Simulation summary

When BiPtTeO₆ (P3̄1c) is calculated with r²SCAN, the E_hull is 106 meV per atom, the cohesive energy is 3.95 eV atom⁻¹, the DOS at the Fermi level is 0.20 per eV per atom, the γ_band is 4.14 mJ/(mol K²), the mass density is 8.41 g/cm³ and the E_form (SOC) is -0.876 eV atom⁻¹.
When Co₂AsP (P2₁/m) is calculated with r²SCAN, the E_hull is 63 meV per atom, the cohesive energy is 4.27 eV atom⁻¹, the DOS at the Fermi level is 0.31 per eV per atom, the γ_band is 2.92 mJ/(mol K²) and the mass density is 7.56 g/cm³.